Computed values

| crystal | symmetry | method | result |
|---|---|---|---|
| B19 TiPd | Pmma | DFT (PBEsol) | unit-cell volume 60.39 Å³; number of formula units Z 2; volume per atom 15.10 Å³ |
| AgCdVSO3 | P1 | r²SCANh | unit cell volume 127.0 Å³; number of atoms in the cell 7 |
| BaMoAsO6 | P312 | rMS-RPBEl | unit cell volume 136.0 Å³; number of atoms in the cell 9 |
| AuGe4P2 | C2/m | SG4 | unit cell volume (14 atoms) 266.2 Å³ |
| MgLi2SnSe4 | I-4 | PET-MAD-S 1.6 (machine-learned potential) | volume of the conventional unit cell (Z = 2) 413.2 Å³ |
| Zr15NbO32 | I222 | DFT (r2SCAN) | unit cell volume 1082 Å³; number of atoms in the cell 96 |
| CaCuO2 | Cmmm | PET-OMat-S (machine-learned potential) | cell volume (16 atoms) 198.7 Å³ |
| Fe2CoPt | R3m | PET-OMat-S (machine-learned potential) | volume of the unit cell (hexagonal axes, Z = 3) 154.0 Å³; volume per atom 12.84 Å³ |
| PdMnSi | P-62m | PET-OMat-S (machine-learned potential) | cell volume V 122.1 Å³; number of formula units Z 3; volume per atom 13.57 Å³ |
| Cs2PtC2 | P-3m1 | r²SCAN+rVV10 | conventional cell volume (Z = 1) 142.2 Å³ |
| Th2RhAuBi2 | P-4m2 | r²SCAN+D4 | cell volume 165.9 Å³; number of atoms in the cell 6 |
| Ca2OTe | P4/nmm | r²SCAN+rVV10 | unit cell volume 180.9 Å³; number of atoms in the cell 8 |
| K2NiF4-type Rb2MgF4 | I4/mmm | PBE0 | volume of the unit cell 231.3 Å³; number of atoms in the cell 14 |
| K2ZrTeO6 | Fm-3m | DFT (r2SCAN) | cell volume (40 atoms) 520.0 Å³ |
| wurtzite InN | P63mc | rev-vdW-DF2 | unit-cell volume (Z = 2) 64.61 Å³; volume per atom 16.15 Å³ |
| layered perovskite distrontium titanate | - | PET-OMat-S (machine-learned potential) | unit cell volume (14 atoms) 195.3 Å³ |
| HfNbNi2Si4 | P4mm | DFT (r2SCAN) | unit cell volume 114.0 Å³; number of formula units Z 1; volume per atom 14.25 Å³ |
| RbCrS2 | C2/c | DFT (PBEsol) | volume of the conventional unit cell (Z = 4) 408.5 Å³ |
| BiPdPtO6 | P-31c | DFT (r2SCAN) | cell volume (Z = 2) 223.7 Å³ |
| rock-salt SnTe | Fm-3m | DFT-LDA | unit cell volume (8 atoms) 242.2 Å³ |
| La2PdCuAs2O2 | P-4m2 | DFT (r2SCAN) | unit cell volume (Z = 1) 146.9 Å³ |
| antiperovskite Sc3InB | Pm-3m | rev-vdW-DF2 | unit cell volume 101.0 Å³; number of atoms in the cell 5 |
| SnBrCl | P4/nmm | DFT (PBE) | volume of the unit cell 182.4 Å³; number of atoms in the cell 6 |
| Ag2BiCuSe4 | I-4 | r²SCAN+rVV10 | unit cell volume 417.8 Å³; number of atoms in the cell 16 |
| Ga2Se2Te | R3m | DFT-LDA | conventional cell volume (hexagonal axes, 15 atoms) 341.0 Å³ |
| SnSi2N4 | Imma | DFT (PBEsol) | unit cell volume 276.8 Å³; number of formula units Z 4; volume per atom 9.887 Å³ |
| calcite-type nitrate of soda | - | DFT (r2SCAN) | volume of the conventional unit cell (hexagonal axes) 365.7 Å³; number of formula units Z 6 |
| Ir4Co | R-3m | DFT (PBEsol) | volume of the unit cell (hexagonal axes) 201.9 Å³; number of formula units Z 3; volume per atom 13.46 Å³ |
| coloradoite (mercury(II) telluride) | - | DFT (PBEsol) | unit cell volume (Z = 4) 276.8 Å³ |
| TiMoB | Cmcm | DFT (r2SCAN) | unit cell volume 145.8 Å³; number of formula units Z 4; volume per atom 12.15 Å³ |
| MgGaTeIBr | R3m | r²SCAN+rVV10 | unit cell volume (hexagonal axes) 916.2 Å³; number of formula units Z 6; volume per atom 30.54 Å³ |
| Ba4ScHfTa2O12 | R-3m | DFT (r2SCAN) | cell volume V (hexagonal axes, 60 atoms) 843.6 Å³ |